DFT results

Crystal; Space group; Functional; Result
B2F8LiNa; I-4m2, No. 119; DFT-r2SCAN; "unit cell volume 253.0 Å³; number of atoms in the cell 24"
PSbSnZn; Pmm2, No. 25; DFT-PBEsol; "cell volume 108.0 Å³; number of atoms in the cell 4; volume per atom 26.99 Å³"
Na4SrCS; P-6m2; SevenNet-l3i5 (machine-learned potential); "cell volume 162.6 Å³; number of formula units Z 1"
PbSiGe2; P-4m2; MACE-MPA-0 (machine-learned potential); unit cell volume (Z = 1) 104.9 Å³